First-principles data

Q: What does DFT-r2SCAN give for Ga4La3Mg7 (C2/m, #12)?
A: The volume of the conventional unit cell is 667.2 Å³ and the number of formula units Z is 2.

Q: What does r²SCAN+D3(BJ) give for C2H8N2 (P2_1/c, #14)?
A: The cell volume V is 162.7 Å³, the number of atoms in the cell is 24 and the volume per atom is 6.778 Å³.

Task: estimate the r²SCAN+rVV10 result for O4Ru (C2/c, #15).
Answer: unit cell volume (Z = 4) 282.6 Å³

Q: What does DFT-r2SCAN give for Au2InZn2 (I4/mmm, #139)?
A: The volume of the conventional unit cell (10 atoms) is 183.7 Å³ and the volume per atom is 18.37 Å³.

Task: estimate the r²SCAN+rVV10 result for WTe2 (Pa-3).
Answer: unit cell volume (12 atoms) 303.1 Å³

Task: estimate the MN15 result for CaBi2HfO6 (R3).
Answer: cell volume V (hexagonal axes) 439.1 Å³, number of formula units Z 3 and volume per atom 14.64 Å³

Task: estimate the DFT-r2SCAN result for BiO3Tl (R-3, #148).
Answer: cell volume (hexagonal axes, Z = 6) 579.0 Å³

Q: What does DFT-r2SCAN give for GaGe3Pt4Sr2 (P-4m2, #115)?
A: The unit-cell volume (Z = 1) is 196.7 Å³.

Task: estimate the DFT-r2SCAN result for Ga3Hf2Sb (Cmcm, #63).
Answer: unit-cell volume 457.7 Å³ and number of atoms in the cell 24

Task: estimate the DFT-r2SCAN result for AuNiSn8 (C222, #21).
Answer: volume of the unit cell 479.9 Å³ and number of atoms in the cell 20

Q: What does DFT-r2SCAN give for Se4SiSn2 (Pnma, #62)?
A: The cell volume (28 atoms) is 840.3 Å³.

Q: What does MACE-MPA-0 (machine-learned potential) give for LaZr3 (Pmm2, #25)?
A: The cell volume V (4 atoms) is 101.8 Å³.

Q: What does DFT-PBEsol give for AsCu6P (P4/mmm, #123)?
A: The cell volume V is 96.72 Å³ and the number of formula units Z is 1.

Task: estimate the DFT-HSE06 result for AsAu3S4 (Pmn2_1, #31) (remark: doubtful: it relaxed to a cell whose proportions differ from the given one's by over 8%).
Answer: volume of the unit cell 455.3 Å³ and number of formula units Z 2

Q: What does DFT-HSE06 give for Na2HgF4 (Cmmm)?
A: The unit cell volume (14 atoms) is 224.7 Å³ and the volume per atom is 16.05 Å³.

Task: estimate the DFT-PBEsol result for antifluorite Mg2Pb.
Answer: unit cell volume (12 atoms) 317.0 Å³

Task: estimate the N12 result for Al5In (P4/mmm, #123).
Answer: unit cell volume (Z = 1) 105.0 Å³

Task: estimate the DFT-PBEsol result for Al2LiPd (Fm-3m, #225).
Answer: unit cell volume 221.1 Å³ and number of atoms in the cell 16

Task: estimate the DFT-r2SCAN result for La3Os2O10 (C2/m).
Answer: unit cell volume 395.4 Å³ and number of formula units Z 2

Q: What does DFT-PBEsol give for CdCu2Se2Te2Ti (Fmm2, #42)?
A: The volume of the unit cell (Z = 4) is 805.5 Å³ and the volume per atom is 25.17 Å³.

Task: estimate the HSE06+D3 result for BiF2O (P-1, #2).
Answer: cell volume V (8 atoms) 132.2 Å³

Task: estimate the r²SCAN+U result for CuLiO4P (I-4, #82).
Answer: unit cell volume 160.3 Å³ and number of atoms in the cell 14

Task: estimate the r²SCAN+D4 result for AgAuCuSbSe4 (I-4, #82).
Answer: unit cell volume 404.1 Å³, number of formula units Z 2 and volume per atom 25.26 Å³

Q: What does PET-OMat-S (machine-learned potential) give for TiIr2Ge (Fm-3m)?
A: The unit-cell volume (16 atoms) is 240.1 Å³.